First-principles data

formula, space group, case, functional, remark, E_f [eV atom⁻¹], lab value
In5O5(OH)Cl4, P21/m, -, optB86b-vdW, -, -1.51, -
W(S0.8635Te0.1365)2, R3m, randomly substituted solid solution, r²SCAN+rVV10, -, -0.78, -
La7LuAg8O16, P-1, -, r²SCANh, -, -2.39, -
La12Ag2AuZn6Al3, C2/m, -, r2SCAN, -, -0.37, -
C18H16B2F8N4, P-1, -, r²SCAN+rVV10, -, -0.67, -
EuCm(PO4)2, I-4m2, -, r2SCAN, -, -3.06, -
Ge(Se0.25S0.75)2, Fdd2, randomly substituted solid solution, r²SCAN+rVV10, -, -0.36, -
Ba2Zn4InSn3, P-4m2, -, r2SCAN, -, -0.47, -
Ge4SOTe2, Fmm2, -, HSE06, -, -0.22, -
Mo3C2H, P6_3/mmc, -, r2SCAN, -, -0.11, -
AgCoB, P4/nmm, -, AM05, doubtful: it includes the strain energy of another functional's geometry, 0.01, -
FeCu2Pt2Pd4, Imm2, -, PET-OMat-S (machine-learned potential), -, -0.13, -
VO, P-6m2, -, r²SCAN+U, -, -1.76, VO (Fm-3m): formation enthalpy -430.95 kJ/mol (298 K)
YCo4Al, P-6m2, -, r2SCAN, -, -0.19, -
HfRh6Au2, Immm, -, PET-MAD-S 1.6 (machine-learned potential), -, -0.25, -
Ta2MoO8, Cmm2, -, r²SCAN+rVV10, -, -2.75, -
BaPdPtGa, R3m, -, r2SCAN, -, -0.80, -
Rb3Tl3CoF8, R-3m, -, r²SCAN+U, -, -2.36, -
Co2NiIr2Al5, P-1, P-1 order, SOGGA11, doubtful: it includes the strain energy of another functional's geometry, -0.75, -
Mg4Pd2PtAg, R-3m, -, r2SCAN, -, -0.64, -
CaIrPtGa2, P4/nmm, -, r2SCAN, -, -0.83, -
AgAlGeS4, I-4, -, PET-OMAD-S+D3(BJ) (machine-learned potential), -, -0.65, -
BaCu2Ga, R-3m, -, r²SCAN+D3(BJ), doubtful: it includes the strain energy of another functional's geometry, -0.22, -
MnGaICl4, C2/m, -, r²SCAN+U+rVV10, -, -1.24, -